DFT results

According to HSE06 hybrid DFT, a NiSn(10-10) slab in P6/mmm (10.6 Å thin film) (remark: doubtful: it includes the strain energy of another functional's geometry) has a surface energy of 1.18 J/m².
According to r2SCAN meta-GGA, La12YAl3 in P4/mmm has a states at the Fermi level of 1.23 per eV per atom.